At the r2SCAN+rVV10 level, the magnesium indium telluride Mg₂In₂Te₅ (P-3m1) shows a heat capacity at constant volume (50 K) of 107.1 J/(mol K), a heat capacity at constant volume (100 K) of 171.9 J/(mol K), a heat capacity at constant volume (200 K) of 207.9 J/(mol K), a heat capacity at constant volume (298 K) of 216.9 J/(mol K), a heat capacity at constant volume (600 K) of 222.3 J/(mol K) and a heat capacity at constant volume (1000 K) of 224.1 J/(mol K).

According to r2SCAN+rVV10, Hg3CdS4 (Pmn21) has a heat capacity at constant volume (50 K) of 84.8 J/(mol K), a heat capacity at constant volume (100 K) of 129.6 J/(mol K), a heat capacity at constant volume (200 K) of 173.6 J/(mol K), a heat capacity at constant volume (298 K) of 187.2 J/(mol K), a heat capacity at constant volume (600 K) of 196.0 J/(mol K) and a heat capacity at constant volume (1000 K) of 198.4 J/(mol K).

At the r2SCAN level, NiCoCr4S8 (F-43m) shows a heat capacity at constant volume (50 K) of 42 J/(mol K), a heat capacity at constant volume (100 K) of 144 J/(mol K), a heat capacity at constant volume (200 K) of 265 J/(mol K), a heat capacity at constant volume (298 K) of 307 J/(mol K), a heat capacity at constant volume (600 K) of 337 J/(mol K) and a heat capacity at constant volume (1000 K) of 344 J/(mol K).

At the r2SCAN level, MgCo6P4 (P-6m2) shows a heat capacity at constant volume (50 K) of 24 J/(mol K), a heat capacity at constant volume (100 K) of 100 J/(mol K), a heat capacity at constant volume (200 K) of 198 J/(mol K), a heat capacity at constant volume (298 K) of 235 J/(mol K), a heat capacity at constant volume (600 K) of 264 J/(mol K) and a heat capacity at constant volume (1000 K) of 271 J/(mol K).